| crystal | symmetry | method | remark | formation energy [eV/atom] |
|---|---|---|---|---|
| tetragonal Ga4NP2Sb | P-4m2, no. 115 | HSE | - | -0.19 |
| Ba2Ca2Hg4BiSb3 | Cm | r²SCAN | doubtful: it includes the strain energy of another functional's geometry | -0.70 |